First-principles data

MgPt6Al8 [R-3]
functional: DFT-r2SCAN
interband ε2 (3 eV): 12
interband ε2 (5 eV): 6.7

ZrNi9Al2 [P4/mmm]
functional: DFT-r2SCAN
interband ε2 (0.5 eV): 39
interband ε2 (0.75 eV): 47
interband ε2 (1 eV): 44
interband ε2 (1.25 eV): 50
interband ε2 (1.5 eV): 47
interband ε2 (2 eV): 29

tetragonal SrNi$_4$In$_6$ [I$\bar{4}$2m]
functional: DFT-r2SCAN
interband ε2 (0.5 eV): 25
interband ε2 (0.75 eV): 24
interband ε2 (1 eV): 29
interband ε2 (1.25 eV): 37
interband ε2 (1.5 eV): 28
interband ε2 (2 eV): 28

Ir2HfIn [I4/mmm]
functional: DFT-r2SCAN
interband ε2 (3 eV): 17
interband ε2 (5 eV): 15

orthorhombic YHf$_2$N$_3$ [Immm]
functional: DFT-r2SCAN
interband ε2 (3 eV): 0.58
interband ε2 (5 eV): 4.3

orthorhombic BaPd$_6$In$_6$ [Immm]
functional: DFT-r2SCAN
interband ε2 (0.5 eV): 124
interband ε2 (0.75 eV): 52
interband ε2 (1 eV): 34
interband ε2 (1.25 eV): 24
interband ε2 (1.5 eV): 19
interband ε2 (2 eV): 16

hexagonal V$_2$GeN [P6$_3$/mmc]
functional: DFT-r2SCAN
interband ε2 (0.5 eV): 64
interband ε2 (0.75 eV): 61
interband ε2 (1 eV): 47
interband ε2 (1.25 eV): 39
interband ε2 (1.5 eV): 34
interband ε2 (2 eV): 16

YPdCuSi2 [I-4m2]
functional: DFT-r2SCAN
interband ε2 (3 eV): 11
interband ε2 (5 eV): 7.7

tetragonal Pt$_2$AuZn [P4/mmm]
functional: DFT-r2SCAN
interband ε2 (3 eV): 11
interband ε2 (5 eV): 5.5

tetragonal Sc$_2$AgGa$_2$ [P4/mbm]
functional: DFT-r2SCAN
interband ε2 (3 eV): 9.6
interband ε2 (5 eV): 12

tetragonal YSc$_2$Pt$_9$ [P4/mmm]
functional: DFT-r2SCAN
interband ε2 (0.5 eV): 18
interband ε2 (0.75 eV): 19
interband ε2 (1 eV): 26
interband ε2 (1.25 eV): 20
interband ε2 (1.5 eV): 16
interband ε2 (2 eV): 28

orthorhombic YSc$_3$Ag$_2$ [Pmc2$_1$]
functional: DFT-r2SCAN
interband ε2 (3 eV): 8.6
interband ε2 (5 eV): 3.9

tetragonal Rh$_3$ZnIn$_2$ [P4/mmm]
functional: DFT-r2SCAN
interband ε2 (3 eV): 11
interband ε2 (5 eV): 6.4

LaYIn4 [F-43m]
functional: DFT-r2SCAN
interband ε2 (3 eV): 22
interband ε2 (5 eV): 6.1

orthorhombic BaSrAg$_5$Al$_5$ [Amm2]
functional: DFT-r2SCAN
interband ε2 (0.5 eV): 76
interband ε2 (0.75 eV): 40
interband ε2 (1 eV): 25
interband ε2 (1.25 eV): 26
interband ε2 (1.5 eV): 27
interband ε2 (2 eV): 24

Sr2AlSi3 [Imm2]
functional: DFT-r2SCAN
interband ε2 (0.5 eV): 27
interband ε2 (0.75 eV): 22
interband ε2 (1 eV): 24
interband ε2 (1.25 eV): 20
interband ε2 (1.5 eV): 15
interband ε2 (2 eV): 9.9

monoclinic Ca$_2$Ir$_2$GaGe$_3$ [Cm]
functional: DFT-r2SCAN
interband ε2 (3 eV): 10
interband ε2 (5 eV): 7.7

TaRh2 [Pnma]
functional: DFT-r2SCAN
interband ε2 (0.5 eV): 67
interband ε2 (0.75 eV): 54
interband ε2 (1 eV): 41
interband ε2 (1.25 eV): 39
interband ε2 (1.5 eV): 25
interband ε2 (2 eV): 23

tetragonal TiCuSiP [P4/nmm]
functional: DFT-r2SCAN
interband ε2 (3 eV): 17
interband ε2 (5 eV): 14

rhombohedral YSc$_3$Pd$_8$Sn$_4$ [R$\bar{3}$m]
functional: DFT-r2SCAN
interband ε2 (0.5 eV): 57
interband ε2 (0.75 eV): 34
interband ε2 (1 eV): 20
interband ε2 (1.25 eV): 18
interband ε2 (1.5 eV): 23
interband ε2 (2 eV): 11

tetragonal BaCaMg$_2$Pd [P4/mmm]
functional: DFT-r2SCAN
interband ε2 (3 eV): 7.6
interband ε2 (5 eV): 3.5

tetragonal Sr$_2$NiZn$_4$Ga$_3$ [P$\bar{4}$m2]
functional: DFT-r2SCAN
interband ε2 (0.5 eV): 83
interband ε2 (0.75 eV): 42
interband ε2 (1 eV): 28
interband ε2 (1.25 eV): 27
interband ε2 (1.5 eV): 25
interband ε2 (2 eV): 16

hexagonal HfInH [P$\bar{6}$m2]
functional: DFT-r2SCAN
interband ε2 (3 eV): 15
interband ε2 (5 eV): 10

SrCaN [P21/m]
functional: r2SCAN+rVV10
interband ε2 (3 eV): 5.1
interband ε2 (5 eV): 3.2

tetragonal SrPd$_4$Sn$_6$ [I$\bar{4}$2m]
functional: DFT-r2SCAN
interband ε2 (0.5 eV): 105
interband ε2 (0.75 eV): 56
interband ε2 (1 eV): 37
interband ε2 (1.25 eV): 26
interband ε2 (1.5 eV): 28
interband ε2 (2 eV): 22

orthorhombic Rh$_5$Pt$_3$ [Cmmm]
functional: DFT-r2SCAN
interband ε2 (0.5 eV): 115
interband ε2 (0.75 eV): 71
interband ε2 (1 eV): 56
interband ε2 (1.25 eV): 47
interband ε2 (1.5 eV): 40
interband ε2 (2 eV): 27

rhombohedral YRh$_4$Ga$_3$ [R$\bar{3}$m]
functional: DFT-r2SCAN
interband ε2 (0.5 eV): 19
interband ε2 (0.75 eV): 20
interband ε2 (1 eV): 25
interband ε2 (1.25 eV): 25
interband ε2 (1.5 eV): 25
interband ε2 (2 eV): 21

rhombohedral Ag$_6$ZnGa$_8$ [R$\bar{3}$]
functional: DFT-r2SCAN
interband ε2 (0.5 eV): 137
interband ε2 (0.75 eV): 85
interband ε2 (1 eV): 66
interband ε2 (1.25 eV): 51
interband ε2 (1.5 eV): 40
interband ε2 (2 eV): 26

tetragonal Sr$_2$Pd$_3$GeSb$_4$ [P$\bar{4}$m2]
functional: DFT-r2SCAN
interband ε2 (3 eV): 12
interband ε2 (5 eV): 7.4

orthorhombic MgNi$_2$Sn$_2$ [Pmmn]
functional: DFT-r2SCAN
interband ε2 (3 eV): 12
interband ε2 (5 eV): 9.0

tetragonal Hf$_5$TaRh$_4$ [P4/mmm]
functional: DFT-r2SCAN
interband ε2 (3 eV): 10
interband ε2 (5 eV): 12

tetragonal Mg$_2$InSn [P4/mmm]
functional: DFT-r2SCAN
interband ε2 (3 eV): 12
interband ε2 (5 eV): 1.7